At the r²SCAN level, Ba2CdB6O12 (R-3) shows a NN B–O separation of 1.32 Å, a NN Cd–O separation of 2.32 Å and a NN Ba–O separation of 2.77 Å. At the r²SCAN level, intermetallic CuAl4 (I4/m, #87) shows a first-neighbor distance r(Al–Al) of 2.72 Å and a NN Cu–Al separation of 2.75 Å. According to r²SCAN, intermetallic ZrTi2Ir2In3 (Amm2, #38) has a NN Ti–Ir separation of 2.67 Å, a NN Zr–Ir separation of 2.77 Å, a NN Ir–In separation of 2.82 Å and a first-neighbor distance r(In–In) of 2.97 Å. At the r²SCAN level, K2ClF6 (C2/m, #12) shows a NN Cl–F separation of 1.79 Å and a NN K–F separation of 2.67 Å. According to r2SCAN+rVV10, AgHgSI (P212121) has a NN Hg–S separation of 2.37 Å, a NN Ag–S separation of 2.55 Å and a NN Ag–I separation of 2.77 Å. According to r2SCAN+rVV10, Cs5BrCl4 (I4/m, #87) has a NN Cs–Cl separation of 3.44 Å and a NN Cs–Br separation of 3.50 Å. At the r²SCAN level, lanthanum platinum germanide (La2Pt2Ge) (Immm, #71) shows a NN Pt–Ge separation of 2.73 Å, a first-neighbor distance r(Pt–Pt) of 2.73 Å and a NN La–Pt separation of 3.01 Å. At the r²SCAN level, intermetallic Y2InSn2 (P4/mbm, #127) shows a first-neighbor distance r(Sn–Sn) of 2.86 Å, a NN In–Sn separation of 3.07 Å and a NN Y–Sn separation of 3.08 Å. At the r²SCAN level, WCrAl (P3m1) shows a NN W–Cr separation of 2.58 Å and a NN Cr–Al separation of 2.64 Å. According to r2SCAN+rVV10, C5H3Ag2N3O5 (P2_1/c, #14) has a NN C–H separation of 1.08 Å, a NN O–N separation of 1.24 Å, a NN C–O separation of 1.25 Å, a NN C–N separation of 1.33 Å and a NN Ag–N separation of 2.26 Å. According to r²SCAN, rhombohedral Lu6UO12 has a NN U–O separation of 2.08 Å and a NN Lu–O separation of 2.17 Å. At the r2SCAN+rVV10 level, La4InSbN (Cmcm) shows a NN La–N separation of 2.49 Å, a NN La–Sb separation of 3.28 Å and a NN La–In separation of 3.30 Å. At the r²SCAN level, intermetallic NbNiZn (Pmma, #51) shows a first-neighbor distance r(Zn–Zn) of 2.42 Å, a NN Ni–Zn separation of 2.43 Å and a NN Nb–Ni separation of 2.62 Å. According to r2SCAN+U+rVV10, iron hafnium bromide (FeHfBr6) (C2/c, #15) has a NN Hf–Br separation of 2.60 Å and a NN Fe–Br separation of 2.63 Å. According to r²SCAN, V10Mn (C2/m) has a NN V–Mn separation of 2.54 Å and a first-neighbor distance r(V–V) of 2.54 Å. At the r2SCAN+U level, Sr2La2MgMnO8 (P4/mmm, #123) shows a NN Mg–O separation of 1.91 Å, a NN Mn–O separation of 1.91 Å, a NN Sr–O separation of 2.38 Å and a NN La–O separation of 2.58 Å. At the r²SCAN level, yttrium palladium telluride (Y4PdTe) (Pnma, #62) shows a NN Y–Pd separation of 2.88 Å and a NN Y–Te separation of 3.19 Å. At the r²SCAN level, intermetallic Y6Ru5Zn (Immm, #71) shows a NN Y–Ru separation of 2.91 Å and a NN Y–Zn separation of 3.00 Å. According to r2SCAN+rVV10, C4H4N6O7 (P-1, #2) has a NN C–H separation of 1.09 Å, a first-neighbor distance r(N–N) of 1.12 Å, a NN C–O separation of 1.21 Å, a NN O–N separation of 1.21 Å and a first-neighbor distance r(C–C) of 1.50 Å. According to r2SCAN+rVV10, Cs5NbO4F2 (Amm2, #38) has a NN Nb–O separation of 1.86 Å, a NN Cs–F separation of 2.89 Å and a NN Cs–O separation of 2.89 Å. At the r²SCAN level, intermetallic La8Y2In (C2/m, #12) shows a NN La–In separation of 3.58 Å, a first-neighbor distance r(La–La) of 3.59 Å and a NN La–Y separation of 3.64 Å. At the r2SCAN+U level, sodium plutonium chloride (NaPuCl6) (Fm-3m, #225) shows a NN Pu–Cl separation of 2.51 Å and a NN Na–Cl separation of 2.81 Å. At the r2SCAN+rVV10 level, gallium titanium selenide (GaTiSe3) (Pnma, #62) shows a NN Ga–Se separation of 2.38 Å and a NN Ti–Se separation of 2.53 Å. According to r²SCAN, intermetallic Ti5Sn3 (P6_3/mcm, #193) has a first-neighbor distance r(Ti–Ti) of 2.71 Å and a NN Ti–Sn separation of 2.75 Å.